AlNbSc₂C in P4/mmm; r²SCAN+rVV10; total magnetic moment 0.00 μB per formula unit
Zr₈ZnN₄ in I4/m; DFT (r2SCAN); magnetic moment per formula unit 0.00 μB